Calculated properties

Crystal; Symmetry; Method; Remark; Result
Lu3IrO6; R-3; r2SCAN; -; "unit cell volume (hexagonal axes) 787.8 Å³; number of atoms in the cell 60"
Zn₂PdTa₃; P4/mmm; PBEsol; -; "unit cell volume 93.33 Å³; number of atoms in the cell 6"
ZnMn₆GeC₂; P4/mmm; LDA; -; unit cell volume (10 atoms) 103.4 Å³
calcium magnesium metasilicate; P1; r2SCAN; -; unit cell volume (Z = 3) 357.0 Å³
Mg4Cu2In; R-3m; PBEsol; -; "unit cell volume (hexagonal axes, 21 atoms) 387.1 Å³; volume per atom 18.43 Å³"
cobalt(II) telluride; Cmcm; PBEsol; -; "unit cell volume 133.7 Å³; number of atoms in the cell 8"
Ga₂Al₂Sb₃As; P3m1; r2SCAN; -; "unit cell volume 220.1 Å³; number of atoms in the cell 8"
Ta3NbC4; Cmmm; SevenNet-l3i5 (machine-learned potential); -; unit cell volume (16 atoms) 180.8 Å³
PdTeSe; P3m1; r2SCAN; -; unit cell volume (3 atoms) 67.53 Å³
Cs4LiInSn3; P1; r2SCAN; -; unit cell volume (9 atoms) 464.1 Å³
ZnLa₂Sb₄; P-4m2; PBEsol; -; "unit cell volume 192.9 Å³; number of atoms in the cell 7"
L12 FeNi3; Pm-3m; RPBE; -; "unit cell volume 45.84 Å³; number of atoms in the cell 4"
Sc₅GeS₄; I4/m; r2SCAN; -; "unit cell volume 367.5 Å³; number of formula units Z 2"
ZnPtNiLa₂; Cm; PET-OMat-S (machine-learned potential); -; unit cell volume (10 atoms) 219.4 Å³
HfZrNbN3; P3m1; PET-OMat-S (machine-learned potential); -; "unit cell volume 69.66 Å³; number of atoms in the cell 6"
C28F14S2; P-1; r²SCAN+D3(BJ); -; unit cell volume (Z = 2) 1064 Å³
SrCd; Pm-3m; r2SCAN; -; unit cell volume (2 atoms) 65.94 Å³
Li₄H₁₆As₃PC₄O₁₂; P1; r²SCAN+D4; doubtful: the cell isn't fully relaxed; "unit cell volume 410.7 Å³; number of atoms in the cell 40"
NaCl-type cesium fluoride; -; PBE+D3; -; "unit cell volume (8 atoms) 229.4 Å³; volume per atom 28.67 Å³"
RuLaGe; Pnma; r2SCAN; -; "unit cell volume 243.7 Å³; number of formula units Z 4; volume per atom 20.31 Å³"
LiNa₃O₂; Pn-3m; PET-OMAD-S (machine-learned potential); -; "unit cell volume 154.9 Å³; number of formula units Z 2"
Mg6FeS6O2; I4/mmm; HSE06; -; unit cell volume (Z = 2) 494.0 Å³
NiRe₇Si₈; R3; r2SCAN; -; "unit cell volume (hexagonal axes) 640.8 Å³; number of atoms in the cell 48"
ZrSi2-type titanium digermanide; -; r2SCAN; -; unit cell volume (12 atoms) 192.8 Å³